[MACE-MPA-0 (machine-learned potential)] Sc5Co4Pd [P4/mmm, no. 123]: unit-cell volume = 158.0 Å³, number of atoms in the cell = 10
[DFT (r2SCAN)] NaPuS2 [R-3m, no. 166]: unit-cell volume (hexagonal axes) = 286.7 Å³, number of formula units Z = 3
[MACE-MPA-0 (machine-learned potential)] NbTa2C2 [R-3m, no. 166]: unit-cell volume (hexagonal axes, 15 atoms) = 193.7 Å³
[BEEF-vdW] SnPbSi2Te6 [P312, no. 149]: unit-cell volume = 361.2 Å³, number of formula units Z = 1
[r2SCAN+rVV10] SrAu2GeS4 [I222, no. 23]: unit-cell volume = 377.8 Å³, number of atoms in the cell = 16
[DFT (PBEsol)] RhNiP [F-43m, no. 216]: unit-cell volume = 152.9 Å³, number of formula units Z = 4
[DFT-LDA] Co3NiSi4 [R3]: unit-cell volume (hexagonal axes) = 249.5 Å³, number of atoms in the cell = 24, volume per atom = 10.39 Å³
[DFT (r2SCAN)] SrCu4O3 [I41/amd, no. 141]: unit-cell volume = 423.7 Å³, number of formula units Z = 4
[hybrid DFT (HSE06)] Ta2VCrCo2 [C2/m, no. 12]: unit-cell volume (12 atoms) = 157.7 Å³
[DFT (r2SCAN)] SbInO3 [R3c] (remark: doubtful): unit-cell volume (hexagonal axes, 30 atoms) = 473.6 Å³, volume per atom = 15.79 Å³
[PET-MAD-S 1.6 (machine-learned potential)] SrNaN [Cmcm]: unit-cell volume (12 atoms) = 211.2 Å³
[r2SCAN+rVV10] Cs3Hg2Br7 [Cmmm, no. 65]: unit-cell volume (24 atoms) = 846.7 Å³
[r2SCAN+rVV10] ScTiPd4Al2 [P4/mmm]: unit-cell volume (8 atoms) = 122.6 Å³, volume per atom = 15.32 Å³
[DFT (r2SCAN)] β-mercury sulfide: unit-cell volume = 209.4 Å³, number of formula units Z = 4
[r2SCAN+rVV10] Hg4TeS3 [Pmn21]: unit-cell volume = 442.7 Å³, number of atoms in the cell = 16
[hybrid DFT (HSE06)] Mg2SnGeSe6 [R3, no. 146]: unit-cell volume (hexagonal axes) = 701.4 Å³, number of formula units Z = 3, volume per atom = 23.38 Å³